Calculated properties

Crystal & Symmetry & Case & Functional & Remark & Result \\
\hline
sodium scandium bismuth oxide NaScBi$_{2}$O$_{6}$ & R3 & - & WC & - & enthalpy of formation -1.80 eV atom⁻¹ \\
Rb2ZnCl4 & Pnma & - & r²SCAN+rVV10 & - & V$_{zz}$ at the Zn nucleus 0.90 ×10²¹ V/m²; Zn quadrupolar asymmetry parameter η$_{Q}$ 0.85; Zn quadrupolar coupling constant C$_{Q}$ (absolute value) 2.64 MHz; highest-frequency Zn NQR line 0.716 MHz \\
Sn$_{4}$Ti$_{2}$SrBaO$_{12}$ & I4mm & (001) plane strained biaxially by -1% & M06-2X & - & calculated bandgap energy 5.29 eV \\
PtAu3Ga2 & Cmc21 & - & r2SCAN meta-GGA & - & density of states at the Fermi level 0.26 per eV per atom \\
BaSrMgS2I2 & Cmmm & - & PET-OMat-S (machine-learned potential) & - & enthalpy of formation -1.79 eV atom⁻¹ \\
cubic sodium sulfide (111)/cubic indium antimonide (111)A stack, coincidence cell 2 & - & - & r²SCAN+rVV10 with HSE06 band edges & - & valence band lineup (Na$_{2}$S measured from InSb) -2.31 eV; conduction band lineup (Na$_{2}$S measured from InSb) 1.19 eV \\
Ag$_{2}$SiSe$_{3}$ & P2$_{1}$/c & Ag self-interstitial (Ag$_{\mathrm{i}}$), at the chemical potential limit most favorable to the defect & r²SCAN with HSE06 band edges & - & formation energy in the +1 charge state with the Fermi level at the valence band maximum -0.43 eV; formation energy in the 0 charge state with the Fermi level at the valence band maximum 1.23 eV; formation energy in the -1 charge state with the Fermi level at the valence band maximum 3.66 eV \\
C$_{2}$H$_{9}$NO$_{6}$P$_{2}$ & P$\bar{1}$ & - & r²SCAN and r²SCAN+rVV10 & has imaginary modes & high-frequency dielectric constant 2.53; index of refraction 1.59; birefringence 0.035; optical reflectivity at photon energies below E$_{g}$ 0.052; electronic polarizability 14.0 Å³ per formula unit; highest LO frequency of the IR-active modes 3417 cm-1 \\
Mg-La-Cu-Al compound MgLaCu$_{2}$Al & I$\bar{4}$m2 & (100)-oriented surface, 8.3-Å-thick slab & DFT (PBEsol) & - & work function φ 3.50 eV \\
Al$_{6}$As$_{5}$Sb & P$\bar{4}$m2 & - & DFT (PBEsol) & - & frequency of the lowest Γ-point optical mode (negative values denote imaginary frequencies) 52.93 cm-1 \\
MoOBr2 & Immm & - & HSE06 hybrid DFT & - & calculated bandgap energy 0.00 eV \\
CaYIrRh3 & R3m & - & r2SCAN meta-GGA & - & average volume per atom 17.6 Å3/atom \\